1. Al5Cu4Si4O18 (Pm, no. 6): r2SCAN+U+rVV10 (remark: the magnetic order is undecided) magnetic moment per formula unit 1.00 μB
2. FeNb2Ta3 (Cmmm, no. 65): r²SCAN magnetic moment per formula unit 0.49 μB
3. ScIn3Se6 (P21/m): r2SCAN+rVV10 magnetic moment per formula unit 0.00 μB
4. Si3F10 (P1, no. 1): HSE06 magnetic moment per formula unit 0.00 μB
5. Nb2KSe4 (P-3m1, no. 164): r²SCAN magnetic moment per formula unit 0.00 μB
6. TiNbN2 (P63/mmc): r²SCAN (remark: the magnetic order is undecided) magnetic moment per formula unit 0.18 μB
7. V2MgO5 (Cmcm, no. 63): PBEsol+SOC (remark: other calculations of this phase find no net moment) magnetic moment per formula unit 2.0 μB
8. NbMnSi2 (P2_1, no. 4): PBE (remark: another spin order may be lower) magnetic moment per formula unit 1.13 μB